Formula, Space group, Method, Result, measured
Sr4Pd3Ga, "Pmm2, orthorhombic", DFT-r2SCAN, shear elastic modulus 16.9 GPa; Young's modulus E 44.1 GPa; Poisson's ratio (μ) 0.30; crystal density 5.38 g cm⁻³; bulk modulus B 36.8 GPa; universal anisotropy index A^U 0.22, -
Zr4CoPdP2, Pm, DFT-r2SCAN, shear elastic modulus 78.0 GPa; Young's modulus E 200 GPa; Poisson's ratio (μ) 0.28; crystal density 7.04 g cm⁻³; bulk modulus B 151 GPa; universal anisotropy index A^U 0.38, -
Sr3GeSe4, "Pmm2, orthorhombic", r2SCAN+rVV10, shear elastic modulus 26.4 GPa; Young's modulus E 66.4 GPa; Poisson's ratio (μ) 0.26; crystal density 4.66 g cm⁻³; bulk modulus B 45.6 GPa; universal anisotropy index A^U 1.1, -
D03-type V3Ga, -, DFT-r2SCAN, shear elastic modulus 72.2 GPa; Young's modulus E 187 GPa; Poisson's ratio (μ) 0.29; crystal density 6.62 g cm⁻³; bulk modulus B 152 GPa; universal anisotropy index A^U 0.98, "V3Ga (A15 (Cr3Si type), Pm-3n): density 6.6 g/cm³"
Zr4AgIn, "Cmmm, orthorhombic", DFT-r2SCAN, shear elastic modulus 29.3 GPa; Young's modulus E 79.6 GPa; Poisson's ratio (μ) 0.36; crystal density 7.46 g cm⁻³; bulk modulus B 91.0 GPa; universal anisotropy index A^U 2.6, -
VOF3, P21/c, DFT-r2SCAN, shear elastic modulus 9 GPa; Young's modulus E 22 GPa, -
RhTe6Br3, "R-3c, rhombohedral", r2SCAN+rVV10, shear elastic modulus 9.5 GPa; Young's modulus E 25.1 GPa; Poisson's ratio (μ) 0.32; crystal density 5.96 g cm⁻³; bulk modulus B 22.8 GPa; universal anisotropy index A^U 4.1, -
Zr2PtCu, Amm2, DFT-r2SCAN, shear elastic modulus 37.9 GPa; Young's modulus E 105 GPa; Poisson's ratio (μ) 0.38; crystal density 9.93 g cm⁻³; bulk modulus B 149 GPa; universal anisotropy index A^U 5.7, -
Ca2Cu4SnAs3, P-4m2, DFT-r2SCAN, shear elastic modulus 32.6 GPa; Young's modulus E 86.4 GPa; Poisson's ratio (μ) 0.33; crystal density 6.13 g cm⁻³; bulk modulus B 83.2 GPa; universal anisotropy index A^U 0.19, -
Sc3Mg2Ni3, "P63/mcm, hexagonal", DFT-r2SCAN, shear elastic modulus 28.7 GPa; Young's modulus E 77.3 GPa; Poisson's ratio (μ) 0.35; crystal density 4.33 g cm⁻³; bulk modulus B 83.8 GPa; universal anisotropy index A^U 0.11, -
Sr4OI6, P63mc, r2SCAN+rVV10, shear elastic modulus 13.2 GPa; Young's modulus E 34.5 GPa; Poisson's ratio (μ) 0.30; crystal density 4.90 g cm⁻³; bulk modulus B 29.0 GPa; universal anisotropy index A^U 0.03, "density 4.94 g/cm³ (hexagonal, X-ray density)"
Be2SeS, "P-4m2, tetragonal", DFT-r2SCAN, shear elastic modulus 63.1 GPa; Young's modulus E 153 GPa; Poisson's ratio (μ) 0.21; crystal density 3.40 g cm⁻³; bulk modulus B 88.0 GPa; universal anisotropy index A^U 0.36, -